elpasolite Rb2KCrF6 was studied in DFT-r2SCAN, where its unit cell volume (40 atoms) equals 683.9 Å³.
thorium nitride fluoride (R-3m) was studied in DFT-r2SCAN, where its cell volume (hexagonal axes) equals 282.8 Å³ and its number of formula units Z equals 6.
Within rigid-ion Morse (force field), zinc monoxide (Cmc2_1) is found to have a unit cell volume of 93.03 Å³ and a number of formula units Z of 4.
Li2MgSnTe4 (I-4) was studied in DFT-r2SCAN, where its volume of the unit cell (16 atoms) equals 528.2 Å³.
Within DFT-r2SCAN, Mg3In2Se6 (Cc) is found to have a unit cell volume (44 atoms) of 1237 Å³ and a volume per atom of 28.12 Å³.
Within r2SCAN+D3(BJ), ZrSnSSe3 (P3m1) is found to have a volume of the unit cell of 151.3 Å³ and a number of atoms in the cell of 6.
Within r2SCANh, Y6BiS3 (P2_1/m) is found to have a unit cell volume of 514.0 Å³ and a number of atoms in the cell of 20.
Pb3CdSe2Te2 (C2/m) was studied in DFT-r2SCAN, where its cell volume equals 486.5 Å³ and its number of atoms in the cell equals 16.
Al7P2As2Sb3 (R3m) was studied in DFT-HSE06, where its conventional cell volume (hexagonal axes, Z = 3) equals 1042 Å³ and its volume per atom equals 24.81 Å³.
Within DFT-PBEsol, Cs2KZrOF5 (I4mm) is found to have a volume of the unit cell (Z = 2) of 396.2 Å³.
Within DFT-r2SCAN, body-centered cubic columbium is found to have a unit cell volume (2 atoms) of 36.02 Å³.
Pt2RhTe6 (C2/m) was studied in r2SCAN+rVV10, where its cell volume V equals 481.7 Å³ and its number of formula units Z equals 2.